SevenNet-0 (machine-learned potential) predicts that PtLi5 [#12] (remark: without LO-TO splitting) has a highest phonon wavenumber at q = 0 (without LO–TO splitting) of 362 1/cm.
HSEsol gives KCu15InGa8Al7Te32 [#1] a magnetic moment of 0.0 μ_B/atom.
DD-RSH-CAM gives an arsenic vacancy in chalcopyrite MgGeAs2 a spectral width of the emission at room temperature (e⁻ capture, initial q = 0) of 0.27 eV.
a dielectric-dependent hybrid + spin-orbit coupling predicts that the KNbO3/SrHfO3 heterojunction, strained to SrHfO3 (001) (remark: this method failed a lab check: barrier for electrons) has a conduction band step from KNbO3 to SrHfO3 of 2.992 eV.
r2SCAN + spin-orbit coupling predicts that electrons in HfS2 [Fd-3m] (remark: The undoped crystal's own electrons and holes change the coefficient by 10 μV/K or more up to 10¹⁸ per cm³ at 900 K, and the second set's often at heavier doping and lower temperature too. Those values hang on the gap, and on giving electrons and holes the same relaxation time. r2SCAN usually makes a gap too narrow. HSE06 gives these bands a gap of 1.37 eV) has a maximum S²σ/τ at room temperature of 4.7 ×10¹⁰ W/(m K² s), a maximum S²σ/τ at 600 K of 13 ×10¹⁰ W/(m K² s) and a maximum S²σ/τ at 900 K of 25 ×10¹⁰ W/(m K² s).
r2SCAN+rVV10 predicts that BaB2Se4 [#9] (remark: without LO-TO splitting) has a highest phonon wavenumber at q = 0 (without LO–TO splitting) of 787 1/cm.
PET-OMat-S (machine-learned potential) gives Pb3GeO8 [R-3] a mean atomic volume of 12 Å³/atom.
r²SCAN gives IrPd3B2 [Pm] a ΔEf of -0.2 eV/atom.